According to AM05, L12 FePd$_3$ in Pm$\bar{3}$m has a net magnetic moment per f.u. of 4.37 μB.
At the r2SCAN level, NiAlSi in F$\bar{4}$3m shows a magnetic moment per formula unit of 0.00 μB.
According to r2SCAN, EuSc3(BO3)4 in C2/c, #15 has a net moment of 6.0 μB/formula unit.
At the r2SCAN level, CoNiAl$_6$ in R3m (remark: another spin order may be lower) shows a net magnetic moment of 2.01 μB/formula unit.
At the r2SCAN level, spinel magnesium indium oxide shows a magnetic moment per formula unit of 0.00 μB.
According to r2SCAN, Ag$_3$SbO$_4$ in P$\bar{3}$m1 has a total magnetic moment of 0.00 μB/formula unit.
According to r2SCAN, PtTh$_2$Cl$_2$ in P$\bar{3}$m1 has a total magnetic moment of 0.00 μB/formula unit.
According to r2SCAN+rVV10, MgCdI4 in I-4 has a net magnetisation of 0.00 μB per formula unit.